First-principles data

According to r2SCAN, Cr$_{3}$GaS$_{6}$ [P3m1, #156] has a mean atoms-in-molecules (AIM) charge on Ga of 1.33 e, a mean atoms-in-molecules (AIM) charge on Cr of 1.40 e and a mean atoms-in-molecules (AIM) charge on S of -0.92 e.
At the r2SCAN level, Sr$_{6}$Ge$_{2}$N [P2$_{1}$/c, #14] shows a second-order elastic constant C$_{44}$ of 25.0 GPa, a second-order elastic constant C$_{55}$ of 20.5 GPa, a second-order elastic constant C$_{66}$ of 21.9 GPa, a second-order elastic constant C$_{15}$ of -1.1 GPa, a second-order elastic constant C$_{25}$ of -1.4 GPa and a second-order elastic constant C$_{35}$ of 2.9 GPa.
At the r2SCAN+U level, CuAgSbO$_{4}$ [Imma, #74] shows a total magnetic moment per atom of 0.14 μ_B/atom.
According to r2SCAN+rVV10, NbLiCsCl$_{6}$ [P$\bar{3}$1c, #163] has a net magnetization of 0.042 T.
At the r2SCAN+rVV10 level, Mo(110) on NaTaO3(001) (orthorhombic perovskite structure) shows an equilibrium interfacial distance d$_{0}$ of 1.40 Å.
At the PBEsol level, GaRu$_{3}$Sc$_{2}$ [Cmmm, #65] (remark: without LO-TO splitting) shows a top zone-centre optical mode of 272 cm-1.
According to PBE0, a complex of an In atom occupying a Hf lattice site and the Li interstitial (In$_\text{Hf}$–Li$_\text{i}$) in baddeleyite-type HfO$_{2}$ (remark: some electrons of In_Hf–Li_i(-2) may be the host's own; some electrons of Li_i(-1) may be the host's own) has an E$_{bind}$ ((In$_\text{Hf}$-Li$_\text{i}$)$^{2-}$ formed from In$_\text{Hf}^{-}$ + Li$_\text{i}^{-}$, isolated defects minus complex) of 0.30 eV.
According to r2SCAN, TlBiSe$_{2}$O$_{8}$ [R$\bar{3}$, #148] has a m$_{e}$* of 0.88 m0.
According to PBEsol+DMFT, PdPt$_{3}$Fe$_{4}$ [P4/mmm, #123] has a maximum long-time d-shell magnetic moment in the paramagnetic phase of 2.578 μB and a max. d-shell μ$_{inst}$ of 2.803 μB.
At the r2SCAN level, VTa$_{3}$C$_{2}$Si$_{2}$ [Pm, #6] shows an atomic volume of 13.2 Å3/atom.
According to r2SCAN, Zr2V3Ru [P63/mmc] has a frequency of the highest phonon mode of 322 cm-1, a mean vibrational frequency of 188 cm-1, a first-moment Debye temperature of 361 K, a maximum phonon gap width Δω$_{max}$ of 8 cm-1, a phonon zero-point energy E$_{ZP}$ of 35.0 meV/atom and a specific heat c$_{v}$ at 298 K of 0.319 kJ/(kg K).
At the r2SCAN level, rhombohedral Gd2Fe17 [R-3m] shows an interband ε$_{2}$ averaged over 800–2500 nm of 40.
At the r2SCAN level, MnCa$_{2}$As$_{2}$ [Cmc2$_{1}$, #36] (600 K) shows a κ$_{L}$ along a in a single 100 nm grain of 1.6 W m⁻¹ K⁻¹, a single-grain lattice thermal conductivity κ$_{l}$ (b axis, 100 nm grain) of 0.97 W m⁻¹ K⁻¹ and an intragranular κ$_{lat}$ along the c axis (grain size 100 nm) of 1.3 W m⁻¹ K⁻¹.
At the r2SCAN with HSE06 band edges level, a Zr$_{5}$Si$_{3}$/6H-SiC (000$\bar{1}$) Schottky junction (remark: this method failed its lab check) shows an n-type Schottky barrier of 0.78 eV and a p-type Schottky barrier of 2.12 eV.
At the r2SCAN+rVV10 with HSE06 band edges level, the H interstitial (H$_\text{i}$) in In$_{4}$Se$_{3}$ [Pnnm, #58] (in the growth limit that most favours this defect) shows a formation energy ΔE$_{f}$ with the Fermi level at the center of the bandgap of 1.05 eV.
At the r2SCAN level, the Zn$_{2}$GeO$_{4}$ (10$\bar{1}$1) surface [R$\bar{3}$, #148] (outermost layer O, subsurface Zn, Ge, O, Zn (out of ZnO) and 2 O, from the bulk band edges) shows a conduction band minimum below the vacuum level of 5.01 eV.
At the r2SCAN+rVV10 level, YKGe$_{2}$Cl$_{8}$ [P$\bar{1}$, #2] shows a principal component of the electric field gradient at the potassium site of -1.70 ×10²¹ V/m², an EFG asymmetry parameter η at the K site of 0.24, a magnitude of C$_{Q}$(K) of 2.48 MHz, a highest K NQR frequency of 1.25 MHz, a principal component of the electric field gradient at the yttrium site of -5.11 ×10²¹ V/m² and an EFG asymmetry parameter η at the Y site of 0.59.
According to r2SCAN+rVV10 with HSE06 band edges, tetragonal NbP (103) on top of orthorhombic Au$_{2}$O$_{3}$ (100) (remark: this method failed a lab check: a barrier's change between two metals on one substrate) has an n-type Schottky barrier of 0.727 eV and a p-type Schottky barrier of 1.77 eV.
According to r2SCAN with HSE06 band edges, Cu$_{2}$SrO$_{4}$ [I4$_{1}$/a, #88] has a p-type pinning level above the valence band edge of 0.69 eV and an n-type pinning energy below the conduction band minimum of -1.54 eV.
At the PET-OMat-S (machine-learned potential) level, In$_{2}$Sc$_{6}$N [Fm$\bar{3}$m, #225] ((111)-plane biaxial strain: -1.5%) shows an atomic volume of 20.0 Å3/atom.
According to r2SCAN, a complex of a Mg atom occupying a Si lattice site and a N atom occupying an O lattice site (Mg$_\text{Si}$–N$_\text{O}$) in α-quartz SiO$_{2}$ (remark: Mg_Si–N_O can rearrange into a lower defect) has an E$_{bind}$ ((Mg$_\text{Si}$-N$_\text{O}$)$^{-}$ formed from Mg$_\text{Si}^{-}$ + N$_\text{O}^{0}$, isolated defects minus complex) of 1.10 eV and an E$_{bind}$ ((Mg$_\text{Si}$-N$_\text{O}$)$^{2-}$ formed from Mg$_\text{Si}^{2-}$ + N$_\text{O}^{0}$, isolated defects minus complex) of -0.27 eV.
According to r2SCAN, AlGa$_{3}$CaSr$_{3}$Li$_{4}$N$_{8}$ [Pm, #6] has a mass density of 4.48 g cm⁻³, an energy above the lowest-energy combination of other phases of 11 meV/atom and a crystal binding energy relative to isolated atoms of 4.07 eV per atom.
At the r2SCAN level, Mg2Ir3Sn [R-3m] shows a principal component of the electric field gradient at the magnesium site of -0.48 ×10²¹ V/m², an EFG asymmetry parameter η at the Mg site of 0.00, a magnitude of C$_{Q}$(Mg) of 2.29 MHz, a highest Mg NQR frequency of 0.688 MHz, a principal component of the electric field gradient at the tin site of -21.8 ×10²¹ V/m² and an EFG asymmetry parameter η at the Sn site of 0.00.
According to r2SCAN, Pd6InSnB [F-43m] has a mass density of 10.69 g cm⁻³, an energy above the lowest-energy combination of other phases of 15 meV/atom, a crystal binding energy relative to isolated atoms of 4.52 eV per atom and a density of states at the Fermi level of 0.46 per eV per atom.
At the PBEsol level, Cs$_{2}$RbP [Fm$\bar{3}$m, #225] (remark: without LO-TO splitting) shows a top zone-centre optical mode of 111 cm-1.
At the r2SCAN+rVV10 level, CeLi$_{2}$Rb$_{2}$S$_{4}$ [C2/m, #12] shows an E$_{form}$ of -1.74 eV per atom.
According to r2SCAN + SOC, holes in foordite Nb$_{2}$SnO$_{6}$ has a Seebeck coefficient α for a doping density of 1e+18/cm³ at 900 K of 681 μV/K, a Seebeck coefficient α for a doping density of 1e+19/cm³ at 900 K of 483 μV/K, a Seebeck coefficient α for a doping density of 1e+20/cm³ at 900 K of 287 μV/K and a Seebeck coefficient α for a doping density of 1e+21/cm³ at 900 K of 106 μV/K.
At the r2SCAN+rVV10 shifted to the HSE06 gap level, PuH$_{2}$Cl$_{8}$ [P$\bar{1}$, #2] shows a computed excess of the optical onset over the energy gap of 0.27 eV, a direct-transition absorption onset at α = 10 × 10⁴ cm⁻¹ of 1.90 eV, an optical absorption coefficient for vertical transitions at a wavelength of 589 nm of 17 per μm and a photovoltaic efficiency limit of a 0.5 μm film from direct optical transitions of 24.0 %.
At the r2SCAN level, Au$_{3}$NiLa$_{2}$ [Pmm2, #25] shows a principal component of the electric field gradient at the nickel site of -5.85 ×10²¹ V/m², an EFG asymmetry parameter η at the Ni site of 0.72, a magnitude of C$_{Q}$(Ni) of 22.9 MHz and a highest Ni NQR frequency of 12.4 MHz.
According to PBEsol, Al$_{2}$In$_{5}$As$_{4}$P$_{3}$ [R3m, #160] (+4.5% shear deformation between [1$\bar{1}$00] and [0001]) (remark: without LO-TO splitting) has a top zone-centre optical mode of 426 cm-1.
According to r2SCAN, SnBaTeO$_{6}$ [P312, #149] has a dE_g/dP of 45.8 meV/GPa, a computed volumetric deformation potential of the energy gap of -3.95 eV, a computed a$_{V}$ (lowest direct gap) of -4.15 eV and a bulk modulus B of 86.4 GPa.
At the r2SCAN level, Al$_{2}$Pt$_{8}$Ni [C2/m, #12] shows a second-order elastic constant C$_{11}$ of 308 GPa, a second-order elastic constant C$_{12}$ of 195 GPa, a second-order elastic constant C$_{13}$ of 175 GPa, a second-order elastic constant C$_{22}$ of 305 GPa, a second-order elastic constant C$_{23}$ of 206 GPa and a second-order elastic constant C$_{33}$ of 310 GPa.